Calculated properties

| Formula | Symmetry | Case | Method | Remark | Result | experimental value |
|---|---|---|---|---|---|---|
| ZrCuSiAs-type LaZnAsO | P4/nmm | - | r2SCANh, of the electrons alone, at long wavelengths | - | n_max − n_min 0.381; optical index n 2.878 | - |
| KAg2SbS4 | I-42m, #121 | V_Sb^{0} center, μ_Sb at the Sb-rich limit | r2SCAN+rVV10 | ends as S on Sb's site beside a vacancy of S | defect formation energy 2.64 eV | - |
| MnCo2Pt8 | C2/m, #12 | - | r2SCAN | - | C46 -9.9 GPa | - |
| RbNaFeBr4 | P2_1, #4 | - | r2SCAN+U+rVV10 | - | maximum local spin magnetic moment μ_spin within a sphere 3.53 μ_B; average spin splitting within 1 eV below the valence band maximum 0.010 eV; splitting between spin-up and spin-down bands averaged over the bottom 1 eV of empty states 0.004 eV; energy by which the best altermagnetic configuration is favored over the best non-altermagnetic one -0.2 meV per magnetic atom | - |
| WRh6Sb | P4/mmm, #123 | - | r2SCAN | - | W-5d N(E_F) per eV per W atom 0.15; Rh-4d N(E_F) per eV per Rh atom 0.51; Sb-5s N(E_F) per eV per Sb atom 0.005; Sb-5p N(E_F) per eV per Sb atom 0.10 | - |
| Nb2MnSi2 | P4/mbm | (100) surface, 12.6 Å film | r2SCAN | not the ground state | work function Φ 3.85 eV | - |
| Bi2CoMnO6 | P2_1/c, #14 | - | r2SCAN+U, without spin-orbit coupling, over all directions | - | average electron effective mass 0.73 mₑ | - |
| KRuF6 | P312, #149 | - | HSE06 | without LO-TO splitting | highest Γ-point phonon frequency 675 cm-1 | - |
| Y5Cu2Te | I4/mcm, #140 | V_Te^{0} center, μ_Te at the Te-rich limit | r2SCAN | - | ΔE_f without atomic relaxation 4.46 eV; change in net magnetic moment 0.0 μ_B | - |
| Y2In3Ga2 | Cmmm | - | r2SCAN | - | C_abs/V of a small sphere in water (400–700 nm) 16 μm²/μm³; C_abs/V of a small sphere in water (700–1350 nm) 3.5 μm²/μm³ | - |
| Y2CBr2 | P-3m1 | - | r2SCAN+rVV10 shifted to the HSE06 gap | - | computed absorption onset energy minus bandgap 0.10 eV; direct absorption onset at α = 10 μm⁻¹ 1.70 eV; direct absorption coefficient at 589 nm 19 per μm; ideal PCE at 0.5 μm absorber thickness (direct transitions only) 27.6 % | - |
| monoclinic ZrO2 | P2_1/c, #14 | Al_Zr–Ge_Zr center | HSE06 | - | binding energy E_b for E_F at midgap (positive means attraction) 0.29 eV; binding energy E_b for E_F at the CBM (positive means attraction) 0.05 eV; binding energy E_b for neutral defects (positive means attraction) 0.42 eV | - |
| Au5GaSn | P4/mmm, #123 | - | r2SCAN | elastically unstable | C11 121 GPa; C12 92.6 GPa; C13 107 GPa; C33 102 GPa; C44 1.4 GPa; C66 -2.4 GPa | - |
| Sr4PdTl3 | P4/mmm, #123 | - | r2SCAN | - | total magnetic moment per atom 0.00 μ_B/atom | - |
| Pd6SiSb2 | P-62m, #189 | - | r2SCAN | - | Fermi-level density of states 0.44 per eV per atom | - |
| Cu4ScTe4 | I-42m, #121 | - | r2SCAN | - | volume per atom 24.4 Å3/atom | - |
| Ag2SbSeS2 | Cmc2_1, #36 | - | r2SCAN+rVV10 | - | shortest Sb–S distance 2.41 Å; shortest Ag–S distance 2.49 Å; shortest Sb–Se distance 2.53 Å | - |
| thortveitite-type Zn2V2O7 | - | - | r2SCAN | - | average electron effective mass 1.43 mₑ | - |
| Fm-3m Al(111) on R-3c Ti2O3(0001), fit 3 | - | - | r2SCAN+rVV10 | - | ideal work of separation (W_sep) 1.82 J/m^2; closest atomic contact across the interface 2.86 Å; contact potential difference Φ(Al) − Φ(Ti2O3) 0.694 eV | - |
| monoclinic Cu2GeS3 | Cc | - | r2SCAN + spin-orbit coupling | The undoped crystal's own electrons and holes change the coefficient by 10 μV/K or more up to 10¹⁹ per cm³ at 600 K and up to 10¹⁹ at 900 K, and the second set's often at heavier doping and lower temperature too. Those values, of which some even have their sign reversed, hang on the gap, and on giving electrons and holes the same relaxation time. r2SCAN usually makes a gap too narrow. HSE06 gives these bands a gap of 1.20 eV | intrinsic thermopower along the most conductive direction at 300 K -208 uV/K; intrinsic thermopower along the most conductive direction at 600 K -99 uV/K; intrinsic thermopower along the most conductive direction at 900 K -58 uV/K; undoped Seebeck coefficient along the second-best conducting direction at 300 K -565 uV/K; undoped Seebeck coefficient along the second-best conducting direction at 600 K -277 uV/K; undoped Seebeck coefficient along the second-best conducting direction at 900 K -149 uV/K | - |
| Hg2Zn2Se3Te | Cm | +2.4% biaxial strain in the (001) plane | Stillinger-Weber (force field) | - | volume per atom 27.4 Å3/atom | - |
| half-Heusler YNiSb | - | - | vdW-DF3-opt2 | - | formation energy from the elements -0.94 eV/atom | - |
| BaNbS3 | P6_3/mmc, #194 | (10-10) surface, BaS-terminated, with 2 S beneath | r2SCAN | - | work function Φ 3.35 eV | - |
| Na2Ca3Cl8 | C2/m | - | r2SCAN+rVV10 | - | shortest Na–Cl distance 2.66 Å; shortest Ca–Cl distance 2.68 Å | - |
| Pu2H2IBr3 | P3m1, #156 | - | r2SCAN+rVV10 | - | energy above hull (E_hull) 3 meV atom⁻¹; cohesive energy of the solid 3.71 eV/atom; ρ 7.27 g/cc | - |
| Nb5Rh4Au | P4/mmm, #123 | - | r2SCAN | - | interband imaginary permittivity ε″ at 3 eV 19; interband imaginary permittivity ε″ at 5 eV 14 | - |
| K4La3BiO8 | R-3m | - | r2SCAN | - | average electron effective mass 2.50 mₑ | - |
| NaLiTe | P-62m, #189 | Bi_Te center (next to 6 Li and 3 Na), dopant: Bi, 11.1% | HSE06 | doubtful: the run may have ended in a false, metastable or unconverged electronic or spin state | computed largest energy gap near the Fermi level 2.371 eV; net μ_spin per cell 0.250 μ_B; largest on-site spin moment 0.089 μ_B | - |
| Cs3Sr2NpO6 | C2/m, #12 | - | r2SCAN | - | volume per atom 20.1 Å3/atom | - |
| anhydrite (CaSO4) | Cmcm | - | r2SCAN | - | low-frequency dielectric constant 6.6 | static permittivity = 6.3 (anhydrite) |
| ordered Ba0.5Ca0.5SnSb2 | P2_1/m, #11 | - | r2SCAN | - | formation energy from the elements -0.59 eV/atom | - |
| matlockite-type BaIF | P4/nmm | - | r2SCAN + spin-orbit coupling | - | spin splitting ΔE_VB 0.00 meV; coefficient α of the SOC-induced valence-band spin splitting 0.00 eV Å; CB spin splitting 0.00 meV; conduction-band spin-splitting coefficient α 0.00 eV Å | - |